When ZnSe (F-43m) is measured, the density is 5.262 g/cm³ (zincblende) and the cohesive energy is 124.5 kcal/mol. r2SCAN+rVV10 gives zinc selenide a volumetric mass density of 5.34 g/cm^3, an energy above the convex hull of competing phases of -494 meV per atom and an atomisation energy per atom of 3.02 eV per atom.